We ran r2SCAN on MnZnAs (#11) and found that its unit-cell volume (6 atoms) is 97.62 Å³.
We ran r2SCAN+rVV10 on Ta2PtS6 (#12) and found that its conventional cell volume (Z = 2) is 350.6 Å³ and its volume per atom is 19.48 Å³.
We ran PBE on zinc-blende SnGe and found that its unit-cell volume is 244.1 Å³ and its number of atoms in the cell is 8.
We ran MACE-MPA-0 (machine-learned potential) on HfZr2S6 (Immm) and found that its volume of the unit cell is 366.6 Å³ and its number of atoms in the cell is 18.
When InGaO3 (#148) is calculated with PBE, the unit cell volume (hexagonal axes) is 348.8 Å³ and the number of atoms in the cell is 30.
We ran r2SCAN on MgHg3Se4 (#25) and found that its unit-cell volume is 230.0 Å³ and its number of formula units Z is 1.
When In4GeSb2Te (I-42m) is calculated with r2SCAN+rVV10, the unit-cell volume is 535.4 Å³ and the number of atoms in the cell is 16.
We ran PET-OMAD-S (machine-learned potential) on MgGa2 (#189) and found that its unit cell volume is 110.4 Å³ and its number of formula units Z is 2.
When AgGa3As2Se2 (P-4m2) is calculated with PBEsol, the volume of the conventional unit cell is 188.7 Å³, the number of atoms in the cell is 8 and the volume per atom is 23.58 Å³.
When KLi5Nb6O12 (#164) is calculated with r2SCAN, the volume of the conventional unit cell is 240.5 Å³, the number of formula units Z is 1 and the volume per atom is 10.02 Å³.
We ran MACE-MPA-0 (machine-learned potential) on NbCo3Si4 (#146) and found that its unit cell volume (hexagonal axes, 24 atoms) is 295.2 Å³ and its volume per atom is 12.30 Å³.
When BaMg12Cd3Te16 (#217) is calculated with HSEsol, the volume of the conventional unit cell (Z = 2) is 2201 Å³.
We ran r2SCAN on Ba2PdCu3Ga4 (P-4m2) and found that its unit cell volume is 211.4 Å³, its number of formula units Z is 1 and its volume per atom is 21.14 Å³.
We ran r2SCAN on BaTb2ZnO5 (#62) and found that its cell volume V is 502.6 Å³ and its number of atoms in the cell is 36.
We ran r2SCAN+rVV10 on Ba3ScRuSbO4 (P4/nmm) and found that its volume of the conventional unit cell is 390.4 Å³ and its number of atoms in the cell is 20.
When Co3Ni2Si10 (#12) is calculated with PET-OMat-S (machine-learned potential), the volume of the conventional unit cell (Z = 2) is 387.2 Å³ and the volume per atom is 12.91 Å³.